Within HSE06, rhombohedral LiCa₂AgBr₆ (#146) (+3% axial strain in the [11̄00] direction) is found to have a calculated E_gap of 4.5 eV.
A statistically disordered mixed crystal of Gd₂Ti₀.₅Ru₁.₅O₇ (#227) was studied in r2SCAN, where its average volume per atom equals 12 Å³ per atom.
trigonal ordered YIn₁.₅Ga₁.₅N₄ (#156) was studied in r2SCAN, where its frequency of the lowest Γ-point optical mode (negative values denote imaginary frequencies) equals 29.78 1/cm, its average lattice thermal conductivity at room temperature equals 23.57 W/m-K, its phonon thermal conductivity perpendicular to the c-axis at room temperature equals 30.57 W/m-K, its c-axis component of the lattice thermal conductivity tensor at room temperature equals 9.554 W/m-K and its average lattice thermal conductivity of the isotopically pure crystal at room temperature equals 23.95 W/m-K.
olivine-type LiCdAsO₄ was studied in HSE06, where its calculated E_gap equals 4.3 eV.
Within r2SCAN+rVV10, triclinic C₁₉H₁₄N₂ (#2) is found to have a bulk modulus B_0 of 12 GPa.
tetragonal YSc₂InP (#123) was studied in WC, where its DOS within ~0.2 eV of E_F equals 0.466 states/eV per atom.
rhombohedral Pr₃Th₄N₇ (#146) was studied in r2SCAN, where its 633 nm reflectivity contrast between light polarizations equals 10 points and its CIELAB a* − b* equals 52.
orthorhombic Ca₄Ag₃Al (#25) was studied in r2SCAN, where its average volume per atom equals 27 Å³ per atom.
monoclinic CaCrGe₂O₆ (#14) was studied in r2SCAN+U, where its avg. Bader vol. (Ca) equals 12.1 Å^3, its avg. Bader vol. (Cr) equals 10.2 Å^3, its avg. Bader vol. (Ge) equals 7.5 Å^3 and its avg. Bader vol. (O) equals 13.9 Å^3.
Within HSE06, C on S's site next to O on S's site in 2H-WS2 (P63/mmc) is found to have a binding energy ((C_S–O_S) (q = -2) from C_S (q = -2) + O_S (q = 0), positive means attraction) of -0.07 eV.
Within r2SCAN, tetragonal Zr₁₂InSn₃ (#123) is found to have an average volume per atom of 22 Å³ per atom.
monoclinic Ag₃MnCr₂Se₆ (#12) was studied in r2SCAN, where its average volume per atom equals 20 Å³ per atom.
Mg on C's site in C (Fd-3m) was studied in DD-RSH-CAM, where its ZPL energy for hole capture by the -2 charge state equals 3.20 eV and its mean energy of the phonons coupled to hole capture by a centre of charge -2 equals 141 meV.
monoclinic Ti₂VC₂ (#12) was studied in r2SCAN (remark: metallic, and in good metals electrons carry most of the heat), where its Pugh's ratio B/G equals 1.48, its longitudinal elastic wave velocity (v_l) equals 8.73 km/s, its shear wave velocity equals 5.21 km/s, its Debye sound velocity v_D equals 5.77 km/s, its Debye temp. equals 760 K and its κ_ph,min equals 2.1 W/m-K.
tetragonal ZrTaZn₆ (#123) was studied in r2SCAN, where its ρλ along the worst axis equals 17.7 ×10⁻¹⁶ Ω m².
Sc3S4 (R3m) was studied in vdW-DF-cx, where its magnetic moment per atom equals 0.0 μB per atom.
MoSi2-type Ti₂Zn (#139) was studied in RPA@r2SCAN, where its formation energy equals -0.2 eV atom⁻¹.
Within r2SCAN, MnPt5Zn6 (Cmmm) is found to have a plasma frequency of 4.72 eV, a r.m.s. Fermi speed of 6.94 ×10⁵ m/s, a resistivity–mean free path product (ρλ) of 16.4 ×10⁻¹⁶ Ω m², a minimum plasma energy ħω_p of 3.58 eV, a highest plasma frequency ω_p in any direction of 5.61 eV and a product of resistivity and electron mean free path along the most favourable axis of 12.2 ×10⁻¹⁶ Ω m².
monoclinic Sr₃Mg₇Pt₄ (#12) was studied in r2SCAN, where its ratio of absorption cross-section to particle volume for a small sphere suspended in water at wavelengths of 400 to 700 nm equals 28 μm²/μm³ and its ratio of absorption cross-section to particle volume for a small sphere suspended in water at wavelengths of 700 to 1350 nm equals 4.9 μm²/μm³.
La8CoPt2 (C2/m) was studied in r2SCAN, where its elastic modulus c44 equals 18.9 GPa, its elastic modulus c55 equals 16.5 GPa, its elastic modulus c66 equals 10.9 GPa, its elastic modulus c15 equals -4.6 GPa, its elastic modulus c25 equals -3.4 GPa and its elastic modulus c35 equals 1.2 GPa.
Within r2SCAN+D4, the (001) surface of Nb3S2 (I4/mmm) is found to have a workfunction of 4.1 eV.
WMoIrCo (Pmmm) (on the lattice of WMoIrPt) was studied in HSE06, where its frequency of the lowest Γ-point optical mode (negative values denote imaginary frequencies) equals 94.11 1/cm.
Holes in monoclinic LaGaTiO₅ (#15) was studied in HSE06 + SOC, where its Seebeck coefficient at room temperature and a carrier concentration of 1e+18 cm⁻³ equals 691 uV/K, its Seebeck coefficient at room temperature and a carrier concentration of 1e+19 cm⁻³ equals 493 uV/K, its Seebeck coefficient at room temperature and a carrier concentration of 1e+20 cm⁻³ equals 298 uV/K and its Seebeck coefficient at room temperature and a carrier concentration of 1e+21 cm⁻³ equals 130 uV/K.
tetragonal K₂ZnSiS₄ (#82) was studied in r2SCAN, where its average volume per atom equals 24 Å³ per atom.
Within r2SCAN, tetragonal La₄Ag₃Sn (#139) (remark: metallic, and in good metals electrons carry most of the heat) is found to have a Pugh's ratio B/G of 3.63, a longitudinal elastic wave velocity (v_l) of 3.21 km/s, a shear wave velocity of 1.44 km/s, a Debye sound velocity v_D of 1.62 km/s, a Debye temp. of 158 K and a κ_ph,min of 0.36 W/m-K.
InAlP2 (R3m) (+2% biaxial strain in the (11-20) plane) was studied in GFN1-xTB (tight binding), where its average volume per atom equals 24 Å³ per atom.
Holes in orthorhombic BaLaAuTe₂S (#63) was studied in r2SCAN + SOC (remark: The undoped crystal's own electrons and holes change the coefficient by 10 μV/K or more up to 10¹⁸ per cm³ at 900 K, and the second set's often at heavier doping and lower temperature too. Those values hang on the gap, and on giving electrons and holes the same relaxation time. r2SCAN usually makes a gap too narrow), where its Seebeck coefficient at 900 K and a carrier concentration of 1e+18 cm⁻³ equals 606 uV/K, its Seebeck coefficient at 900 K and a carrier concentration of 1e+19 cm⁻³ equals 446 uV/K, its Seebeck coefficient at 900 K and a carrier concentration of 1e+20 cm⁻³ equals 263 uV/K and its Seebeck coefficient at 900 K and a carrier concentration of 1e+21 cm⁻³ equals 124 uV/K.
the TiGe₂/Cd₂SeTe (001) metal-semiconductor junction was studied in r2SCAN with HSE06 band edges (remark: this method failed a lab check: a barrier's change between two contacts on one III–V crystal; this method failed a lab check: a barrier's change between two nitrides or other such compounds on Si or Ge), where its Schottky barrier height for electrons equals -0.0619 eV and its Schottky barrier height for holes equals 1.16 eV.
Within r2SCAN, monoclinic EuTiO₃Cl (#12) (absolute temperature 300 K) is found to have a median speed of heat-carrying phonons along the highest-κ direction of 2.1 km/s and a median lifetime of heat-carrying phonons along the direction of highest thermal conductivity of 5.1 ps.
Within PBEsol, tetragonal Pd₄NiAuIn₆ (#139) is found to have a calculated E_gap of 0.0 eV.
tetragonal Zr₂Co₂Ir₂ZnAl (#115) was studied in r2SCAN, where its largest spin magnetic moment in an atom-centered sphere equals 1.37 μ_B and its min E(other magnetic orders) − min E(altermagnetic orders) equals -6.0 meV per magnetic atom.
monoclinic C₁₂H₁₂CdN₁₀O₂ (#14) was studied in r2SCAN+rVV10, where its shear modulus μ equals 11.0 GPa, its E equals 29.1 GPa, its transverse contraction ratio equals 0.32, its density equals 2.07 g/cm³, its bulk modulus equals 26.7 GPa and its universal anisotropy index (5G_V/G_R + K_V/K_R − 6) equals 1.5.